Computed values

LN-type ZnSnO3, 119Sn Mössbauer spectroscopy / r2SCAN / isomer shift against CaSnO3 or SnO2 (Sn) 0.13 mm/s / quadrupole splitting (Sn) -0.09 mm/s / field gradient Vzz (Sn) 1.14 ×10²¹ V/m² / field gradient's asymmetry (Sn) 0.00
YInSn (P3m1) / r2SCAN / reflectance (450 nm) 56 % / reflectance (550 nm) 49 % / reflectance (633 nm) 49 % / reflectance (650 nm) 49 %
phase II CsNO3 (11-20) surface, 2 O termination above O and Cs3N2O, from the bulk band edges / HSE06 / surface ionization energy 7.28 eV
Ti2GeSi3 (Pmmn), dilute B solute on Si's site / r2SCAN (remark: with a chemical potential of -0.05 eV for the replaced atom) / heat of solution from its element 0.57 eV
Cs4KH5, slab model of the (11-20) surface, about 9 Å thick, orientation given in the ordered crystal's axes, with rubidium in place of the outermost cesium / HSE06 / calculated smallest direct gap 3.133 eV
CsCl-type CoSi / r2SCAN+rVV10 / volume 10.5 Å³ per atom
CaNi2Al (P63/mmc) / r2SCAN / bulk modulus 69 GPa
Li2CaPuO6 (R-3) / r2SCAN shifted to the HSE06 gap / refractive index at long wavelengths 2.14 / electronic permittivity 4.58 / refractive index at 589 nm 2.30 / birefringence at long wavelengths 0.125 / birefringence at 589 nm 0.189 / onset of direct absorption at 1 per μm 2.45 eV
K5Pr4Si4O16F (I-4) / r2SCAN / largest Pockels coefficient 0.17 pm/V / largest n3r 0.95 pm/V / largest n3r over the permittivity along the field 0.10 pm/V
LaTa5N4 (C2/m) / r2SCAN / formation energy -1.10 eV per atom
Li5Pt2H9 (I4/mcm) / r2SCAN / energy above hull 4 meV/atom / cohesive energy 3.00 eV/atom / density 4.93 g/cm³ / formation energy with spin-orbit coupling -0.478 eV/atom
1T-SnS2 / MS2 / isotropic shear modulus 14.1 GPa / isotropic Young's modulus 34.3 GPa / isotropic Poisson's ratio 0.217 / elastic constant C11 114 GPa / elastic constant C12 27.4 GPa / elastic constant C13 2.2 GPa
hexagonal Li3P (0001) surface (P63/mmc), Li termination above LiP / r2SCAN / surface energy 0.52 J/m²
Sc2PtSn (P21/m) / r2SCAN / reflectance (450 nm) 45 % / reflectance (550 nm) 52 % / reflectance (633 nm) 55 % / reflectance (650 nm) 55 %
ZrTaZn4 (F-43m) / r2SCAN / sizes of spin moments (with spin-orbit coupling, Zr) 0.33 μB / sizes of spin moments (with spin-orbit coupling, Ta) 0.62 μB
Fe6ZnGe (P-6m2) / r2SCAN / formation energy -0.01 eV per atom